Simulation summary

B3 AlSb(110)/orthorhombic LaGaO<sub>3</sub>(001) interface
functional: r2SCAN+rVV10
work of separation (WoS): 1.37 J m-2
shortest film–substrate distance: 1.75 Å
interface dipole barrier: 0.88 eV

cubic GaAs(110)/cubic Rb<sub>2</sub>Se(110) interface
functional: r2SCAN+rVV10
work of separation (WoS): 0.606 J m-2
shortest film–substrate distance: 2.45 Å
interface dipole barrier: 2.68 eV